Calculated properties

crystal & space group & theory & result \\
\hline
intermetallic Ag$_{3}$Bi & Pmmn & DFT-LDA & unit cell volume (8 atoms) 155.3 Å³ \\
BiNbF10 & P-1 & r2SCAN+rVV10 & unit cell volume (24 atoms) 353.8 Å³; volume per atom 14.74 Å³ \\
TiTaSbO$_{6}$ & P$\bar{1}$ & DFT (r2SCAN) & unit cell volume 221.2 Å³; number of formula units Z 2 \\
AlVO4 & I41/a & DFT (PBEsol) & unit cell volume (24 atoms) 235.3 Å³ \\
Al$_{3}$MoO$_{6}$ (aluminum molybdenum oxide) & R32 & r2SCAN+U & unit cell volume (hexagonal axes, Z = 12) 1112 Å³; volume per atom 9.270 Å³ \\
calcite-type ScBO$_{3}$ & - & DFT (PBEsol) & unit cell volume (hexagonal axes, 30 atoms) 299.3 Å³ \\
HfZrCoCu & F-43m & DFT (r2SCAN) & unit cell volume 266.4 Å³; number of atoms in the cell 16 \\
Sc2Zr3N4 & P-3m1 & r2SCAN+rVV10 & unit cell volume 117.4 Å³; number of formula units Z 1; volume per atom 13.05 Å³ \\
HfPdSb & F-43m & DFT (PBE) & unit cell volume (Z = 4) 261.7 Å³ \\
GeSb2Te4 & R3m & rev-vdW-DF2 & unit cell volume (hexagonal axes) 655.1 Å³; number of atoms in the cell 21 \\
CuInSiTe4 & I-4 & r2SCAN+rVV10 & unit cell volume 431.9 Å³; number of atoms in the cell 14 \\
Fe2Pt3Ni3 & P-4m2 & EAM (force field) & unit cell volume 97.38 Å³; number of formula units Z 1; volume per atom 12.17 Å³ \\
In$_{2}$GaN$_{3}$ (indium gallium nitride) & Imm2 & DFT (PBEsol) & unit cell volume 168.0 Å³; number of atoms in the cell 12 \\
ScRh$_{2}$Ge$_{2}$ (scandium rhodium germanide) & I4/mmm & PET-OMAD-S (machine-learned potential) & unit cell volume 162.6 Å³; number of atoms in the cell 10 \\
CrB-type NiB & - & DFT (PBEsol) & unit cell volume 62.76 Å³; number of formula units Z 4 \\
HfTi$_{2}$SiO$_{8}$ & C2/m & MACE-MPA-0 (machine-learned potential) & unit cell volume (Z = 2) 249.4 Å³; volume per atom 10.39 Å³ \\